Calculated properties

1. MnSn2 (space group I4/mcm, No. 140): r2SCAN width of hyperbolic range 0.00 eV, mean interband ε2 from 800 to 2500 nm 67
2. Mg3Cu7Zn2 (space group R-3m, No. 166): r2SCAN width of hyperbolic range 0.00 eV, mean interband ε2 from 800 to 2500 nm 33
3. MgHfZr2 (space group P4/mmm): r2SCAN width of hyperbolic range 0.00 eV, mean interband ε2 from 800 to 2500 nm 39
4. CuAg2Zn4 (space group C2/m, No. 12): r2SCAN width of hyperbolic range 0.00 eV, mean interband ε2 from 800 to 2500 nm 51
5. LaIn2Pb (space group P4/mmm, No. 123): r2SCAN width of hyperbolic range 0.00 eV, mean interband ε2 from 800 to 2500 nm 42
6. Ba2Zn6GaAl (space group C2/m, No. 12): r2SCAN width of hyperbolic range 0.00 eV, mean interband ε2 from 800 to 2500 nm 46
7. Cs3AuPo (space group P63/m, No. 176): r2SCAN+rVV10 width of hyperbolic range 1.01 eV, mean interband ε2 from 800 to 2500 nm 0.38
8. MgZr6N (space group P-1): r2SCAN width of hyperbolic range 0.00 eV, mean interband ε2 from 800 to 2500 nm 43